Calculated properties

Ba2BiInSe5 (space group Cmc21, No. 36), indium-site manganese (Mn_In)
functional: r2SCAN+rVV10 with HSE06 band edges
E_ZPL (electron capture, initial charge 0): 1.33 eV

defect chalcopyrite zinc thiogallate, zinc-site lithium (Li_Zn)
functional: r2SCAN with HSE06 band edges
remark: further charges may be stable
E_ZPL (electron capture, initial charge 0): 2.89 eV
reorganisation energy λ for electron capture by a centre of charge 0: 0.59 eV
mean energy of the phonons coupled to electron capture by a center of charge 0: 27 meV
lower bound on the electron–phonon coupling strength (Huang–Rhys S) for electron capture at defect charge 0: 21.5
classical electron capture barrier for charge state 0: 2.25 eV
photoluminescence peak energy for radiative recombination of a conduction-band electron with the defect in charge state 0: 2.30 eV

ferroelectric orthorhombic zirconium dioxide, zirconium-site germanium (Ge_Zr)
functional: r2SCAN with HSE06 band edges
ZPL for capture of a valence-band hole (initial charge state -2): 3.55 eV
E_rel (h⁺ capture at q = -2): 1.21 eV
mean phonon energy E_ph for capture of a hole by the -2 charge state: 59 meV
Huang–Rhys factor S (lower bound, hole capture, q = -2): 20.5
classical activation barrier to radiationless hole capture at a centre of charge -2: 1.13 eV
peak photon energy emitted if hole capture by the -2 charge state is radiative: 2.34 eV

luzonite-type In0.25Ga0.75P, gallium-site nickel (Ni_Ga)
functional: r2SCAN with HSE06 band edges
ZPL for capture of a valence-band hole (initial charge state -2): 1.51 eV
E_rel (h⁺ capture at q = -2): 0.20 eV
mean phonon energy E_ph for capture of a hole by the -2 charge state: 26 meV
Huang–Rhys factor S (lower bound, hole capture, q = -2): 7.6
classical activation barrier to radiationless hole capture at a centre of charge -2: 2.15 eV
peak photon energy emitted if hole capture by the -2 charge state is radiative: 1.31 eV